DFT results

| Compound | Space group | Case | Functional | Remark | Result |
|---|---|---|---|---|---|
| orthorhombic Cu3YBa2O7 | - | - | LDA | the same as without the splitting, since it is a metal in LDA | highest Γ-point phonon frequency including LO-TO splitting 598 cm^-1 |
| Ca3PBr3 | Pm-3m, No. 221 | -1% uniaxial strain along [001] | WC | - | V/N 27.8 A^3/atom |
| PdRbCs2O2 | Pnnm, No. 58 | - | HSE06 | - | theoretical E_gap 1.74 eV |
| CaMgAu2Ga | I-4m2 | - | r²SCAN | - | optical absorption per unit volume of a small spherical particle in water between 400 and 700 nm 29 μm²/μm³; optical absorption per unit volume of a small spherical particle in water between 700 and 1350 nm 3.7 μm²/μm³ |
| Sr2GeSe2S2 | P2_1/m, No. 11 | - | r²SCAN+rVV10 | without LO-TO splitting | highest-frequency Γ mode without LO–TO splitting 408 cm^-1 |
| AuLa2Ca | Cmcm, No. 63 | - | r²SCAN | - | magnitude of the La quadrupole coupling constant 36.8 MHz; highest pure quadrupole resonance frequency of lanthanum 7.38 MHz |
| Y2RhIrGa4 | Amm2 | - | r²SCAN | - | average Bader charge of Y 1.71 e; average Bader charge of Rh -1.32 e; average Bader charge of Ir -1.70 e; average Bader charge of Ga -0.10 e |
| Ru3FeHf4 | Pmmm, No. 47 | - | r²SCAN | - | N(EF) with SOC 0.21 per eV per atom; cohesive energy including spin-orbit coupling 6.56 eV atom⁻¹ |